crystal & symmetry & theory & remark & result \\
\hline
MgCd4S5 & R3m & r²SCAN and r²SCAN+rVV10 & signs depend on the cell's orientation & r33 (ionic) 0.61 pm/V; r22 (ionic) -0.78 pm/V; r13 (ionic) -0.58 pm/V; r51 (ionic) -0.56 pm/V \\
BaAg2SiS4 & I222 & r²SCAN & signs depend on the cell's orientation & r52 (ionic) 2.50 pm/V; r41 (ionic) 2.02 pm/V; r63 (ionic) 1.44 pm/V \\
monoclinic gallium telluride (Ga$_2$Te$_3$) & #9 & r²SCAN and r²SCAN+rVV10 & signs depend on the cell's orientation & r33 (ionic) -3.45 pm/V; r21 (ionic) -0.49 pm/V; r62 (ionic) -0.29 pm/V; r23 (ionic) 0.84 pm/V; r42 (ionic) 0.48 pm/V; r11 (ionic) -0.33 pm/V \\
trigonal Sr$_3$Ga$_3$SbSi$_2$O$_{14}$ & #150 & r²SCAN & signs depend on the cell's orientation & r41 (ionic) 0.48 pm/V; r11 (ionic) 0.10 pm/V \\
orthorhombic ZnGaON & #26 & r²SCAN & signs depend on the cell's orientation & r13 (ionic) 1.16 pm/V; r51 (ionic) 0.37 pm/V; r33 (ionic) 0.51 pm/V; r23 (ionic) 0.44 pm/V; r42 (ionic) 0.11 pm/V \\
chalcopyrite MgSiN$_2$ & #122 & r²SCAN & signs depend on the cell's orientation & r63 (ionic) 1.09 pm/V; r41 (ionic) 0.54 pm/V \\
Ag₂CuTaTe₄ & P4̄2m, tetragonal & r²SCAN and r²SCAN+rVV10 & signs depend on the cell's orientation & r63 (ionic) 0.24 pm/V; r41 (ionic) 0.55 pm/V \\
orthorhombic silver aluminum sulfide (AgAlS$_2$) & #33 & r²SCAN & signs depend on the cell's orientation & r33 (ionic) 0.98 pm/V; r42 (ionic) -0.65 pm/V; r23 (ionic) -0.62 pm/V; r51 (ionic) -0.67 pm/V; r13 (ionic) -0.57 pm/V \\
orthorhombic strontium calcium magnesium phosphide (SrCaMgP$_2$) & #36 & r²SCAN and r²SCAN+rVV10 & signs depend on the cell's orientation & r23 (ionic) -1.45 pm/V; r33 (ionic) 0.90 pm/V; r42 (ionic) -0.73 pm/V; r13 (ionic) -1.04 pm/V; r51 (ionic) 0.04 pm/V \\
monoclinic Zn$_3$TeSe$_2$ & #9 & r²SCAN and r²SCAN+rVV10 & signs depend on the cell's orientation & r33 (ionic) 0.22 pm/V; r21 (ionic) 0.12 pm/V; r62 (ionic) 0.12 pm/V; r11 (ionic) -0.15 pm/V; r42 (ionic) -0.10 pm/V; r23 (ionic) -0.06 pm/V \\
tetragonal calcium lanthanum sulfide (CaLa$_2$S$_4$) & #122 & r²SCAN & signs depend on the cell's orientation & r41 (ionic) -0.28 pm/V; r63 (ionic) -0.23 pm/V \\